At the PBEsol level, Sn3GeSi2 in Imm2 shows a conventional cell volume of 329.0 Å³ and a number of formula units Z of 2.

At the AM05 level, LaPd2Al in P63/mmc shows a unit cell volume of 161.0 Å³ and a number of formula units Z of 2.

According to r2SCAN, Cs3K3Pd2PtC6 in Cm has a cell volume of 799.8 Å³ and a number of atoms in the cell of 30.

At the MACE-MPA-0+D3(BJ) (machine-learned potential) level, trigonal ordered Hf0.5Zr0.375Ti0.125S2 in P-3m1 shows a volume of the conventional unit cell of 516.4 Å³ and a number of atoms in the cell of 24.

At the r2SCAN level, tetragonal Na2CaHfH8 in I-4 shows a conventional cell volume of 283.2 Å³, a number of atoms in the cell of 24 and a volume per atom of 11.80 Å³.

At the r²SCAN+rVV10 level, monoclinic Tl2Cd3Cl8 in C2/m shows a unit-cell volume (26 atoms) of 758.7 Å³.

At the r2SCAN level, SrSc2RuGe in P4/nmm shows a unit cell volume of 229.8 Å³ and a number of atoms in the cell of 10.

At the PBE level, orthorhombic Cs5GdSe4 in Pmmn shows a conventional cell volume of 1027 Å³ and a number of atoms in the cell of 20.

At the r2SCAN level, rhombohedral Li2PtP in R-3m shows a cell volume (hexagonal axes, Z = 6) of 350.9 Å³.

According to HSE06, orthorhombic LaBi2CuO4Br2 in C222 has a unit cell volume (40 atoms) of 826.0 Å³.

According to r2SCAN, triclinic RbAlAs2S5 in P1 has a cell volume V (Z = 1) of 241.5 Å³ and a volume per atom of 26.83 Å³.

According to SevenNet-l3i5 (machine-learned potential), WAl2 in Fm-3m has a volume of the unit cell (Z = 4) of 225.7 Å³.